With r²SCAN+rVV10, we obtain for PbNb₂O₆ (lead niobate) (P-3, #147) a unit cell volume of 128.7 Å³ and a number of atoms in the cell of 9.